Simulation summary

Calculations on Y on top of AlSb (001) with r2SCAN with HSE06 band edges (remark: this method failed a lab check: a barrier's change between two contacts on one III–V crystal; this method failed a lab check: a barrier's change between two nitrides or other such compounds on Si or Ge) yield an electron injection barrier of 0.565 eV and a hole injection barrier of 1.01 eV.

With r2SCAN with HSE06 band edges, we obtain for Y3Si5 on top of AlP (001) (remark: this method failed a lab check: a barrier's change between two contacts on one III–V crystal; this method failed a lab check: a barrier's change between two nitrides or other such compounds on Si or Ge) an electron injection barrier of 0.448 eV and a hole injection barrier of 1.81 eV.

With r2SCAN+rVV10 with HSE06 band edges, we obtain for NbB (001) on Ba2ZrO4 (001) (remark: this method failed a lab check: a barrier's change between two metals on one substrate) an electron injection barrier of 0.207 eV and a hole injection barrier of 4.40 eV.

With r2SCAN+rVV10 with HSE06 band edges, we obtain for monolayer TiS3 on W(110) (remark: the sheet didn't stay whole; this method failed a lab check: a barrier's change between two contacts, against spectra) an electron injection barrier of -0.0239 eV and a hole injection barrier of 1.14 eV.

With r2SCAN+rVV10 with HSE06 band edges, we obtain for Nb4N5 (100) on Zn2V2O7 (111) (remark: this method failed a lab check: a barrier's change between two metals on one substrate) an electron injection barrier of 0.35 eV and a hole injection barrier of 3.10 eV.

Calculations on Co2MnSi (211) on CdAs2 (100) with r2SCAN+rVV10 with HSE06 band edges (remark: this method failed a lab check: a barrier's change between two metals on one substrate) yield an electron injection barrier of 0.00 eV and a hole injection barrier of 0.91 eV.

Calculations on Pt(111) on BaO(001) (rock salt structure) with r2SCAN+rVV10 with HSE06 band edges yield an electron injection barrier of 2.07 eV.

With r2SCAN with HSE06 band edges, we obtain for ZrOs2 on top of AlN (10-10) (remark: this method failed its lab check) an electron injection barrier of 2.65 eV and a hole injection barrier of 2.96 eV.

With r2SCAN with HSE06 band edges, we obtain for Sc5Si3 on top of Si (110), with interfacial Se (remark: this method failed its lab check) an electron injection barrier of 0.24 eV and a hole injection barrier of 0.88 eV.

With r2SCAN with HSE06 band edges, we obtain for TaB2 on top of In2AsP (110) (remark: this method failed a lab check: a barrier's change between two contacts on one III–V crystal; this method failed a lab check: a barrier's change between two nitrides or other such compounds on Si or Ge) an electron injection barrier of 0.15 eV and a hole injection barrier of 0.60 eV.

With r2SCAN+rVV10 with HSE06 band edges, we obtain for NbTe4 (110) on CuAlTe2 (103) (remark: this method failed a lab check: a barrier's change between two metals on one substrate) an electron injection barrier of 1.61 eV and a hole injection barrier of 0.50 eV.

Calculations on NbNi3 on top of InGaP2 (001) with r2SCAN with HSE06 band edges (remark: this method failed its lab check) yield an electron injection barrier of 0.98 eV and a hole injection barrier of 0.76 eV.

With r2SCAN+rVV10 with HSE06 band edges, we obtain for Ti4O5 (101) on cubic CdS (110) (remark: this method failed a lab check: a barrier's change between two metals on one substrate) an electron injection barrier of -0.10 eV and a hole injection barrier of 2.21 eV.

Calculations on Pt (111) on LiB3O5 (100) with r2SCAN+rVV10 with HSE06 band edges (remark: this method failed a lab check: a barrier's change between two metals on one substrate) yield an electron injection barrier of 3.32 eV and a hole injection barrier of 5.10 eV.

With r2SCAN+rVV10 with HSE06 band edges, we obtain for the Ta (111)/ML MoSi2N4 contact (remark: this method failed a lab check: a barrier's change between two contacts, against spectra) an electron injection barrier of -0.049 eV and a hole injection barrier of 2.426 eV.

With r2SCAN+rVV10 with HSE06 band edges, we obtain for MgO (001) covered by CoAl (110) an electron injection barrier of 3.89 eV.

With r2SCAN+rVV10 with HSE06 band edges, we obtain for Al (111) on La2Zr2O7 (110), coincidence cell 2 (remark: this method failed a lab check: a barrier's change between two metals on one substrate) an electron injection barrier of 1.45 eV and a hole injection barrier of 4.10 eV.

Calculations on a Ba0.9Sc0.1O1.05/4H-SiC stack with r2SCAN with hybrid band edges (remark: a learned potential made the glass; this method failed a lab check: barrier for electrons) yield an electron barrier height of -0.681 eV.

Calculations on YPd3 on top of 6H-SiC (0001) with r2SCAN with HSE06 band edges (remark: this method failed its lab check) yield an electron injection barrier of 1.34 eV and a hole injection barrier of 1.57 eV.

With r2SCAN+rVV10 with HSE06 band edges, we obtain for the 1T-TaS2/ML WSSe (S side down) contact (remark: this method failed a lab check: a barrier's change between two contacts, against spectra) an electron injection barrier of 1.142 eV and a hole injection barrier of 0.788 eV.

Calculations on P63/mmc ZrNi3(10-10) on C2/m MgMoO4(110) with r2SCAN+rVV10 with HSE06 band edges (remark: this method failed a lab check: a barrier's change between two metals on one substrate) yield an electron injection barrier of 1.02 eV and a hole injection barrier of 4.09 eV.

With r2SCAN+rVV10 with HSE06 band edges, we obtain for Im-3m Nb(110) on Pc Ag2ZnSiO4(010) (remark: this method failed a lab check: a barrier's change between two metals on one substrate) an electron injection barrier of 0.0616 eV and a hole injection barrier of 2.12 eV.

Calculations on ScCo on top of 6H-SiC (0001) with r2SCAN with HSE06 band edges (remark: this method failed its lab check) yield an electron injection barrier of 1.01 eV and a hole injection barrier of 1.90 eV.

Calculations on TmAu (110) on SiS2 (110), coincidence cell 2 with r2SCAN+rVV10 with HSE06 band edges (remark: this method failed a lab check: a barrier's change between two metals on one substrate; 4f levels left out) yield an electron injection barrier of 0.488 eV and a hole injection barrier of 3.39 eV.

With r2SCAN+rVV10 with HSE06 band edges, we obtain for Sb(0001) on TiO2(101) (rutile structure) an electron injection barrier of 0.50 eV.

Calculations on YGa on top of 6H-SiC (000-1) with r2SCAN with HSE06 band edges (remark: this method failed its lab check) yield an electron injection barrier of 1.57 eV and a hole injection barrier of 1.34 eV.

Calculations on ZrOs2 on top of H-terminated diamond (001) with r2SCAN with HSE06 band edges (remark: this method failed its lab check) yield an electron injection barrier of 3.64 eV and a hole injection barrier of 1.66 eV.

Calculations on Ti5Si3 (10-10) on InGaAs2 (100) [zincblende (110)] with r2SCAN+rVV10 with HSE06 band edges (remark: this method failed a lab check: a barrier's change between two metals on one substrate) yield an electron injection barrier of 0.06 eV and a hole injection barrier of 0.50 eV.

Calculations on HfGa3 on top of 6H-SiC (000-1) with r2SCAN with HSE06 band edges (remark: this method failed its lab check) yield an electron injection barrier of 1.33 eV and a hole injection barrier of 1.58 eV.

Calculations on V2B3 (111) on Ba2ZrS4 (101) with r2SCAN+rVV10 with HSE06 band edges (remark: this method failed a lab check: a barrier's change between two metals on one substrate) yield an electron injection barrier of -0.523 eV and a hole injection barrier of 1.88 eV.

With r2SCAN+rVV10 with HSE06 band edges, we obtain for TiSb2 (112) on Nb2O5 (100) (remark: this method failed a lab check: a barrier's change between two metals on one substrate) an electron injection barrier of 0.256 eV and a hole injection barrier of 3.85 eV.

Calculations on Ge substituting for Ga at the Al(001)/GaAs(001) interface, As-terminated (impurity sheet density 1.56×10¹⁴ cm⁻²) with DFT-r2SCAN (remark: the Fermi level reaches a band edge; an idealized interface; this method failed its lab check on Si and Ge) yield an n-type Schottky barrier height of 0.04 eV and a p-type Schottky barrier height of 0.92 eV.